DFT results

formula & symmetry & method & remark & mean distance from the Sr site to its first shell of neighbours [Å] \\
\hline
monoclinic Sr$_{5}$Pt$_{4}$ & C2/m & r2SCAN meta-GGA & doubtful: the result may have an error that comes from the set-up or the analysis & 3.204 \\